CaFeSbO5 in #15, (110) surface plane
functional: r2SCAN+U
surface energy σ: 1.20 J/m^2

CrN(100) on top of CaTe(100)
functional: r2SCAN+rVV10 with HSE06 band edges
valence band offset of the film with respect to the substrate: 0.17 eV
conduction band offset of the film with respect to the substrate: -0.24 eV

La3Mg3PtAu2 in #189
functional: r2SCAN
Au 5d PDOS per atom integrated over occupied states: 9.5
normalized first moment of the occupied Au 5d projected density of states about EF: -5.14 eV

Ca5Pt4Au in #123, (100) surface plane, terminated by 5 Ca over Pt4Au and, on the other side, terminated by Pt4Au over 5 Ca
functional: r2SCAN
average surface energy: 1.55 J/m^2
mean direction-averaged surface stress (tensile positive): -0.4 N/m

Ga2Al2GeSb2Te in #18
functional: r2SCAN+rVV10
average volume per atom: 27.6 Å^3/atom

Er2MgS4 in #227
functional: r2SCAN
average volume per atom: 24.1 Å^3/atom

LaRhSi2 in #11
functional: PET-OMat-S (machine-learned potential)
isotropic shear modulus μ (Hill approximation): 47.58 GPa
isotropic Young's modulus in the Voigt–Reuss–Hill (VRH) scheme: 124.5 GPa
Poisson's ratio from the Hill-averaged bulk and shear moduli: 0.308
polycrystalline longitudinal sound velocity: 5.173 km/s
transverse acoustic velocity vT in polycrystalline form: 2.724 km/s
θD from the mean sound velocity: 338.1 K

Al5PSb4 in R3m, +1% biaxial strain in the (0001) plane
functional: OFR2
hole conductivity effective mass (directional harmonic mean): 0.216 mₑ

PbAgBi in #186, same cell size and shape as CdAgBi
functional: PBEsol
lowest zone-center optical phonon frequency (negative if imaginary): 48.87 1/cm

Zn2VO(PO4)2 in #108
functional: r2SCAN+U
Zn RMS displacement per axis at 298 K: 0.102 Å
V RMS displacement per axis at 298 K: 0.098 Å
P RMS displacement per axis at 298 K: 0.086 Å
O RMS displacement per axis at 298 K: 0.128 Å

zinc blende InSb
functional: r2SCAN
unit-cell edge length a: 6.556 Å
calculated density: 5.576 g/cm³
avg. NN distance rNN: 2.839 Å
mean nearest-neighbour (NN) distance of indium for a coordination number of 4: 2.839 Å
observed: a = 6.48 Å (cubic), density = 5.775 g/cm³ (298 K)

LaAuS2 in #7
functional: r2SCAN+rVV10
hole effective mass at 11° from [10−1]: 0.69 mₑ
effective hole mass parallel to b: 1.3 mₑ
mh* (21° from c*): 1.9 mₑ

Ta3NbW in #12
functional: r2SCAN
bulk elastic modulus: 216 GPa

Sc3Ir2Zn in #123
functional: vdW-DF3-opt1
theoretical bandgap: 0.00 eV

SrCaAgAu in Amm2
functional: r2SCAN
DOS(EF): 0.61 per eV per atom

CsZnCl3 in #12
functional: r2SCAN+rVV10
hull distance: 12 meV atom⁻¹
cohesion energy: 3.13 eV/atom
calculated density: 3.39 g/cm³

Fe4SiGe3 in #229
functional: r2SCAN
remark: doubtful
density of states within about 0.2 eV of the Fermi energy: 0.206 states/eV per atom

Ga2PAs in #115
functional: PBEsol
remark: without LO-TO splitting
highest optical phonon frequency at Γ: 358 1/cm

Ti3Ta in #63
functional: r2SCAN
Im ε_inter at ħω = 3 eV: 19
Im ε_inter at ħω = 5 eV: 9.4

HoNi4B in #191
functional: r2SCAN
remark: 4f levels left out
theoretical bandgap: 0.00 eV

Rb4Pu3SnTe8 in #166
functional: r2SCAN+rVV10
spin polarization of the current: 69 %

Al3SbTe3 in #8, temperature: 300
functional: Boltzmann equation in PET-MAD, on a structure that the potential relaxed and DFT didn't
off-diagonal share of the lattice thermal conductivity at 300 K in an MLIP-based BTE calculation: 0.00 %
MLIP-BTE ratio of four-phonon to total scattering for heat-conducting modes at T = 300 K: 11.0 %
phonon mean free path at which the normalized cumulative κL reaches 0.5 (BTE with an MLFF, T = 300 K): 46.7 nm
MLIP lattice thermal conductivity in the a direction at 300 K from the phonon BTE: 5.34 W/(m K)
lattice contribution to the thermal conductivity along b at 300 K (Boltzmann transport, ML interatomic potential): 9.37 W/(m K)
lattice thermal conductivity along [001] at 300 K obtained by solving the BTE with MLIP force constants: 4.88 W/(m K)

La4Ga2O9 in P21/c, holes
functional: r2SCAN+SOC
remark: The holes are so heavy that they may hop rather than move in bands, which the calculation assumes
thermopower at 600 K for a doping level of 1e+18 cm⁻³: 823 μV/K
thermopower at 600 K for a doping level of 1e+19 cm⁻³: 625 μV/K
thermopower at 600 K for a doping level of 1e+20 cm⁻³: 426 μV/K
thermopower at 600 K for a doping level of 1e+21 cm⁻³: 228 μV/K

Ir3Te4Se2 in #12, Ir-193 Moessbauer spectrometry
functional: r2SCAN
mean IS (vs. metallic Ir): -0.68 mm/s

SrCu2S2 in #62
functional: r2SCAN shifted to the HSE06 gap
refractive index na at 589 nm: 2.87
refractive index nb at 589 nm: 2.93
index of refraction for c-polarized light (589 nm): 3.04

Sr5Ca3Mn7TiO24 in Cm
functional: r2SCAN+U
dNN(Mn–O): 1.85 Å
dNN(Ti–O): 1.90 Å
dNN(Ca–O): 2.39 Å
dNN(Sr–O): 2.48 Å

Na2Zn3Cl8 in #166
functional: r2SCAN
hull distance: 44 meV atom⁻¹
cohesion energy: 2.87 eV/atom
calculated density: 2.98 g/cm³

YCo9Si4 in #140
functional: r2SCAN+SOC
mL(Y) with spins along the c direction: -0.001 μ_B

Mn2PtAg in #22
functional: vdW-DF
density of states within about 0.4 eV of the Fermi energy: 0.641 states/eV per atom
spin polarization near the Fermi level: -46.02 %
largest local magnetic moment (spin contribution): 3.867 μ_B

Ca2Au2Pb in #127
functional: r2SCAN
free-carrier plasma energy without interband screening: 5.22 eV
lowest bare plasma energy over all polarisations: 4.69 eV
lowest volume plasmon energy Ep: 10.60 eV
plasmonic FOM (−Re ε/Im ε) at 633 nm: 0.44
solar absorptance of an opaque sample: 33 %

Fr3VOF5 in #107
functional: r2SCAN+U
hull distance: 0.0 meV atom⁻¹
calculated density: 6.25 g/cm³
heat of formation with spin-orbit effects included: -2.955 eV/atom

ZrTaPd14 in #123
functional: r2SCAN
Fermi-level DOS including spin-orbit effects: 0.81 per eV per atom